Formula & Space group & Method & Result \\
\hline
LaAgTe$_2$ & #113 & r²SCAN+rVV10 & cell volume V 265.2 Å³; number of formula units Z 2 \\
NbNiGe & #186 & r²SCAN+rVV10 & cell volume V (6 atoms) 85.88 Å³; volume per atom 14.31 Å³ \\
BaVO$_3$ & #194 & r2SCAN & cell volume V 530.0 Å³; number of atoms in the cell 40 \\
AgIrS2 & R-3m & r2SCAN & cell volume V (hexagonal axes) 235.9 Å³; number of atoms in the cell 12 \\